Cu$_{15}$Zn$_{8}$InGe$_{8}$S$_{32}$ (space group P$\bar{4}$) by r2SCANh -> magnetic moment per formula unit 0.00 μB
Sc$_{2}$Si$_{2}$O$_{7}$ (space group P2$_{1}$/c) by r2SCAN meta-GGA -> magnetic moment per formula unit 0.00 μB
La$_{3}$BiO$_{6}$ (space group Cmcm) by r2SCAN meta-GGA -> magnetic moment per formula unit 0.00 μB
Ni2SnO5 (space group C2/c) by r2SCAN+U+rVV10 (remark: the magnetic order is undecided) -> magnetic moment per formula unit 2.0 μB